According to r2SCAN, AlO9V3 in C2/c has an electron Fröhlich parameter α_e of 4.50 and an average energy of the polar longitudinal-optic modes of 90 meV.

According to r2SCAN, Ca4N12P6S in I-43m has an electron Fröhlich parameter α_e of 2.10, an electron polaron stabilization energy of 131 meV, a polaron-renormalized electron effective mass of 0.81 m_e, a hole–LO-phonon Fröhlich coupling α_h of 4.32, a hole-polaron binding energy E_b of 279 meV and a polaron mass for holes of 7.6 m_e.